First-principles data

Q: What does r²SCAN+rVV10 with HSE06 band edges give for the orthorhombic CdP2(100)/orthorhombic NdGaO3(100) heterojunction (remark: 4f levels left out)?
A: The hole barrier from the film into the substrate is 2.87 eV and the electron barrier from the substrate into the film is -0.68 eV.

Task: estimate the r2SCAN result for Hf4AuZn (space group P4/mmm).
Answer: PDOS(E_F) of hafnium 5d orbitals per eV per atom of Hf 0.58, PDOS(E_F) of gold 5d orbitals per eV per atom of Au 0.070 and PDOS(E_F) of zinc 3d orbitals per eV per atom of Zn 0.014

Task: estimate the PBEsol result for the Al6RuSi2 (10-10) surface (space group P-62m) (17.5 Å thick film).
Answer: calculated energy gap 0.0 eV

Task: estimate the r²SCAN with spin–orbit coupling result for ordered W0.75Mo0.25Te1.5Se0.5 (space group P3m1) (remark: The undoped crystal's own electrons and holes change the coefficient by 10 μV/K or more up to 10¹⁹ per cm³ at 300 K, up to 10¹⁹ at 600 K and up to 10²⁰ at 900 K, and the second set's often at heavier doping and lower temperature too. Those values, of which some even have their sign reversed, hang on the gap, and on giving electrons and holes the same relaxation time. r2SCAN usually makes a gap too narrow. HSE06 gives these bands a gap of 0.30 eV).
Answer: intrinsic S at T = 300 K (DOS scattering model) -102 μV K⁻¹, intrinsic S at T = 600 K (DOS scattering model) -95 μV K⁻¹ and intrinsic S at T = 900 K (DOS scattering model) -102 μV K⁻¹

Q: What does r2SCAN give for In3Pd4Ti2 (space group C2/m)?
A: The average Bader charge of Ti is 1.42 e, the average Bader charge of Pd is -0.93 e and the average Bader charge of In is 0.29 e.

Task: estimate the r2SCAN result for CoRuVZn (space group F-43m).
Answer: total magnetic moment per atom 0.0 μB per atom

Task: estimate the r2SCAN result for Ag5Ge2Sr (space group Immm).
Answer: bulk modulus B 71 GPa

Task: estimate the r2SCAN result for HfNb3Mo2 (space group P4/mmm).
Answer: real part of the dielectric function at 633 nm -4.9 and imaginary part of the dielectric function at 633 nm 33

Task: estimate the r2SCAN result for Ag2MgS4Sn (space group I-4).
Answer: frequency of the strongest IR mode 319 cm-1, intensity of the strongest infrared line 716 km/mol, sum of IR intensities 2118 km/mol and highest longitudinal-optic (LO) polar mode frequency 384 cm-1

Task: estimate the r²SCAN with spin–orbit coupling result for SiAs4Se8 (space group F-43m) (remark: The undoped crystal's own electrons and holes change the coefficient by 10 μV/K or more up to 10¹⁸ per cm³ at 600 K and up to 10¹⁹ at 900 K, and the second set's often at heavier doping and lower temperature too. Those values, of which some even have their sign reversed, hang on the gap, and on giving electrons and holes the same relaxation time. r2SCAN usually makes a gap too narrow. HSE06 gives these bands a gap of 0.98 eV).
Answer: electrical conductivity per relaxation time σ/τ of the undoped material at 600 K 0.019 ×10¹⁸ per Ω m s and electrical conductivity per relaxation time σ/τ of the undoped material at 900 K 0.30 ×10¹⁸ per Ω m s

Task: estimate the PBEsol+DMFT result for Ag2Co5Ir (space group Amm2) (+1% axial strain along [001] at fixed cross-section).
Answer: largest long-lived d-shell local moment in the paramagnetic state 1.596 Bohr magnetons and max. d-shell μ_inst 1.855 Bohr magnetons

Q: What does HSE06 give for the (100) surface of InAl3Sb4 (space group P-43m) (ending in half a plane of InAl over 2 Sb, from the bulk band edges)?
A: The surface ionization potential (IP) is 5.1 eV.